Simulation summary

Ba3SrIrO6 (R-3c) / DFT (r2SCAN) / CV at 50 K 60 J/(mol K) / CV at 100 K 128 J/(mol K) / CV at 200 K 206 J/(mol K) / CV at 298 K 238 J/(mol K) / CV at 600 K 264 J/(mol K) / CV at 1000 K 271 J/(mol K)
LuRh2 Laves phase / DFT (r2SCAN) / E_hull 0.0 meV atom⁻¹ / cohesion energy 5.86 eV/atom / density of states at the Fermi energy 0.51 per eV per atom / unrenormalized Sommerfeld coefficient γ0 3.60 mJ/(mol K²) / density ρ 12.41 g/cc
CaIrCoSi2 (C2) / PBEsol+DMFT / coefficient of the T-linear term in the electronic heat capacity 5.130 mJ/(mol K²)
Ru3PtAl4 (R-3m), (11-20) surface, 8.4 Å film / PBEsol+DMFT / coefficient of the T-linear term in the electronic heat capacity 12.200 mJ/(mol K²)
Mg3Pt2Zn4 (P-3m1) / DFT (r2SCAN) / E_hull 103 meV atom⁻¹ / cohesion energy 2.93 eV/atom / density of states at the Fermi energy 0.24 per eV per atom / unrenormalized Sommerfeld coefficient γ0 5.13 mJ/(mol K²) / density ρ 8.81 g/cc / heat of formation with spin-orbit effects included -0.435 eV/atom
Ba2SrS3 (P-3m1) / PET-OMAD-S (machine-learned potential) / frequency of the lowest Γ-point optical mode (negative values denote imaginary frequencies) 65.17 cm⁻¹ / direction-averaged CLTE at 300 K 13.76 ppm/°C / linear thermal expansion coefficient perpendicular to the c axis at 300 K 12.56 ppm/°C / αc at 300 K 16.15 ppm/°C / macroscopic Grüneisen parameter at 300 K 1.456 / molar heat capacity at constant pressure and 300 K 146.34 J/(mol K)
La3CuO6 (P2/m) / DFT (r2SCAN) / S_vib(50 K) 17 J/(mol K) / S_vib(100 K) 62 J/(mol K) / S_vib(200 K) 156 J/(mol K) / S_vib(298 K) 231 J/(mol K) / S_vib(600 K) 388 J/(mol K) / S_vib(1000 K) 511 J/(mol K)
Ca3Pt4As4 (Pmmm) / DFT (r2SCAN) / E_hull 52 meV atom⁻¹ / cohesion energy 4.67 eV/atom / density of states at the Fermi energy 0.47 per eV per atom / unrenormalized Sommerfeld coefficient γ0 12.2 mJ/(mol K²) / density ρ 9.04 g/cc / heat of formation with spin-orbit effects included -0.968 eV/atom
Y6Co2Ru (Immm) / DFT (r2SCAN) / E_hull 75 meV atom⁻¹ / cohesion energy 4.60 eV/atom / density of states at the Fermi energy 0.72 per eV per atom / unrenormalized Sommerfeld coefficient γ0 15.39 mJ/(mol K²) / density ρ 5.86 g/cc
Y2Ti2Ge2N (I4/mmm) / DFT (r2SCAN) / E_hull 4 meV atom⁻¹ / cohesion energy 5.54 eV/atom / density of states at the Fermi energy 0.54 per eV per atom / unrenormalized Sommerfeld coefficient γ0 8.96 mJ/(mol K²) / density ρ 5.62 g/cc
TiNi2 (Fd-3m) / PBEsol+DMFT / coefficient of the T-linear term in the electronic heat capacity 11.499 mJ/(mol K²)
YFeC2 (Amm2) / DFT (r2SCAN) / E_hull 28 meV atom⁻¹ / cohesion energy 6.29 eV/atom / density of states at the Fermi energy 0.04 per eV per atom / unrenormalized Sommerfeld coefficient γ0 0.36 mJ/(mol K²) / density ρ 5.63 g/cc